Calculated properties

Sr4As2ClBr (P-1), at 3 GPa by PBEsol (remark: doubtful: the gap is so narrow that the bands may be inverted) => directional harmonic mean hole mass ⟨1/mh*⟩⁻¹ 0.219 m_e
zirconium diiodide (#160) by HSE06+D3 => calculated smallest direct gap 1.64 eV, mass per unit volume 6.72 g/cm3, E_hull (compound itself excluded from the hull) -81 meV per atom; vs expt.: ZrI2 (α (β-MoTe2 type), P21/m): band gap = 0.1 eV (approximate, electrical)